Simulation summary

SnTiAu2 (space group P4/mmm, tetragonal); r2SCAN; unscreened Drude plasma frequency ħω_p 2.71 eV; minimum Drude plasma frequency over polarization directions 2.50 eV; energy of the lowest-lying plasmon 12.68 eV; solar absorptivity of the opaque material 42 %; daylight transmittance of a 10 nm film 20 %; hyperbolic bandwidth 0.00 eV
Sr2DyMoO6 (space group P21/c); r2SCAN+U; elastic tensor component C44 66.4 GPa; elastic tensor component C55 69.1 GPa; elastic tensor component C66 91.5 GPa; elastic tensor component C15 -0.6 GPa; elastic tensor component C25 0.4 GPa; elastic tensor component C35 6.1 GPa
2H-molybdenum disulfide (space group P63/mmc, hexagonal), N_{S} center, defect formation energy minimized over growth conditions; r2SCAN+rVV10 with HSE06 band edges (remark: The perfect crystal gains by a distortion that a defect or a carrier set off in another calculation, so it is probably unstable at 0 K, and these numbers are for the undistorted form); formation energy in the 0 charge state with the Fermi level at the valence band maximum 1.65 eV; formation energy in the -1 charge state with the Fermi level at the valence band maximum 1.80 eV
CrTi2HfN4 (space group Cmmm); PBEsol; compression modulus 289 GPa
cubic MnKCs2F6; revTPSS (remark: in the listed cell's axes, as a mean over any domains of the calculated I4/mmm structure); C11 60.8 GPa; C12 16.7 GPa; C13 16.7 GPa; C33 60.8 GPa; C44 12.8 GPa; C66 12.8 GPa
V2C (space group R-3m); HSE06 (remark: without LO-TO splitting); highest phonon wavenumber at q = 0 (without LO–TO splitting) 712 cm⁻¹
TeSe2 (space group C2/m), -3% biaxial strain in the (100) plane; HSE06+D3(BJ); theoretical direct gap E_g,dir 1.514 eV; strain energy 14.04 meV per atom; mean in-plane stress (negative in compression) -2.652 GPa
InPd5Ge (space group P4/mmm, tetragonal); r2SCAN; mean interband ε″ (800–2500 nm) 27
Ca5In4Al (space group P4/mmm); r2SCAN; EFG V_zz (Al) 0.31 ×10²¹ V/m²; Al quadrupolar asymmetry parameter η_Q 0.00; Al NQCC (absolute value) 1.09 MHz; highest pure quadrupole resonance frequency of aluminum 0.327 MHz
C8H12CdCl2N6O6 (space group P-1); r2SCAN+rVV10; hull distance 246 meV per atom; cohesive energy E_c 4.47 eV per atom; crystallographic density D_x 2.15 g/cm³
AlFeTeO6 (space group P-31c, trigonal); r2SCAN+U; elastic tensor component C11 378 GPa; elastic tensor component C12 147 GPa; elastic tensor component C13 113 GPa; elastic tensor component C33 266 GPa; elastic tensor component C44 107 GPa; elastic tensor component C15 -3.3 GPa
NbN (10-11) [P-6m2] grown on Y2MoO6 (110) [C2/c]; r2SCAN+rVV10; shortest nearest-neighbor distance across the interface 2.02 Å; interfacial dipole -1.10 eV
Au5Sn on GaN(000-1); r2SCAN with HSE06 band edges (remark: this method failed its lab check); Φ_Bn 1.53 eV; Φ_Bp 1.62 eV
MoTaO4 (space group Cmmm, orthorhombic); r2SCAN+U; abs(m_spin) on Mo (SOC) 1.72 μB
BaPdSn2 (space group R-3m); r2SCAN; Sn 5p orbital occupancy per atom 3.0; centroid of the occupied Sn 5p PDOS (E_F = 0) -2.54 eV
C12H18Br4 (space group Cc), S on Br's site, site 4a at 0.29 0.46 0.64, in equilibrium with the phases into which the crystal would decompose; r2SCAN+rVV10 with HSE06 band edges; formation energy in the +1 charge state with the Fermi level at the valence band maximum 1.48 eV; formation energy in the 0 charge state with the Fermi level at the valence band maximum 1.51 eV; formation energy in the -1 charge state with the Fermi level at the valence band maximum 4.29 eV
TaSr2O3N (space group Cmcm, orthorhombic); r2SCAN + spin-orbit coupling; intrinsic a-axis conductivity normalised by the relaxation time τ at 900 K 2.2e-07 ×10¹⁸ per Ω m s; σ_bb/τ at zero doping and T = 900 K 0.0027 ×10¹⁸ per Ω m s; undoped conductivity σ along lattice vector c divided by scattering time τ at 900 K 0.0053 ×10¹⁸ per Ω m s
Y8Ge5P (space group I-4, tetragonal); r2SCAN; orbital-resolved DOS at E_F for Y 4d (eV⁻¹ per Y atom) 1.19; orbital-resolved DOS at E_F for Ge 4s (eV⁻¹ per Ge atom) 0.009; orbital-resolved DOS at E_F for Ge 4p (eV⁻¹ per Ge atom) 0.088; orbital-resolved DOS at E_F for P 3p (eV⁻¹ per P atom) 0.060
Mn2Li2Br7 (space group C2/m, monoclinic); r2SCAN+U+rVV10 shifted to the HSE06 gap; theoretical optical absorption onset relative to E_g 0.03 eV; energy at which direct absorption first reaches 10 per micrometre 1.01 eV; limiting efficiency of a 0.5-micrometre-thick solar cell based on the direct absorption spectrum 29.0 %
Fe2W(20-23) surface (space group P63/mmc, hexagonal); r2SCAN; γ_surf 3.06 J/m^2
Lu2MnS4 (space group Fd-3m), at 300 K; r2SCAN; 50% quantile of the κ_L-weighted phonon frequency distribution 29 cm⁻¹; 90% quantile of the κ_L-weighted phonon frequency distribution 81 cm⁻¹
hexagonal YH3O3(0001) surface (space group P63/m, hexagonal), 8.7 Å slab; vdW-DF-cx (remark: doubtful: it includes the strain energy of another functional's geometry); γ_surf 0.95 J/m^2
KCmNb6Cl18 (space group R3, rhombohedral); r2SCAN+rVV10; Nb–Cl nearest-neighbor distance 2.45 Å; d_NN(Cm–Cl) 2.69 Å; K–Cl nearest-neighbor distance 3.37 Å
Al5Bi3O12 (space group Ia-3d, cubic), Sn_{Bi} center, defect formation energy minimized over growth conditions; r2SCAN with HSE06 band edges; formation energy in the 0 charge state with the Fermi level at the valence band maximum 2.21 eV; formation energy in the -1 charge state with the Fermi level at the valence band maximum 4.39 eV